crystal, space group, theory, remark, result
Ga5AlN2P4, P3m1, HISS, -, unit-cell volume 202.9 Å³; number of formula units Z 1; volume per atom 16.91 Å³
tetragonal Ba2O6TiZr, No. 99, rigid-ion Morse (force field), doubtful, unit-cell volume 137.7 Å³; number of formula units Z 1
monoclinic PbSSe2TeZn3, No. 6, MACE-MPA-0 (machine-learned potential), -, unit-cell volume 218.4 Å³; number of atoms in the cell 8
orthorhombic CoMnNi6, No. 38, SevenNet-l3i5 (machine-learned potential), -, unit-cell volume 174.5 Å³; number of formula units Z 2; volume per atom 10.91 Å³
trigonal Ag2In2MgSr, No. 164, HISS, -, unit-cell volume 151.5 Å³; number of atoms in the cell 6; volume per atom 25.25 Å³
LaNi2P2, I4/mmm, r²SCAN, -, unit-cell volume 160.3 Å³; number of atoms in the cell 10
FePtNi6, P4/mmm, GGA-PBEsol, -, unit-cell volume 89.05 Å³; number of formula units Z 1
orthorhombic Mo2O4Zn, No. 62, r²SCAN+U, -, unit-cell volume (Z = 4) 336.3 Å³
trigonal ordered InSe0.5S0.5, No. 164, PBE+D3, -, unit-cell volume (8 atoms) 228.2 Å³
rhombohedral tungsten(IV) sulfide, -, optB88-vdW, -, unit-cell volume (hexagonal axes) 165.2 Å³; number of atoms in the cell 9
trigonal Cl6MnNi, No. 162, r²SCAN+rVV10, -, unit-cell volume (Z = 1) 179.2 Å³
Ga4Al2N5P, Cm, r²SCAN, -, unit-cell volume 298.1 Å³; number of atoms in the cell 24